Simulation summary

At the PBEsol level, Zr3SiN (Cmcm) shows a unit-cell volume of 324.0 Å³, a number of atoms in the cell of 20 and a volume per atom of 16.20 Å³. According to PBE0, Tl3ScF6 (P21/c) has a unit cell volume (20 atoms) of 398.6 Å³. According to r2SCAN, Li2RhOsO6 (R3) has a unit-cell volume (hexagonal axes, Z = 3) of 288.9 Å³ and a volume per atom of 9.630 Å³. At the PBEsol level, TlInNP (R3m) shows a cell volume (hexagonal axes, 12 atoms) of 250.4 Å³.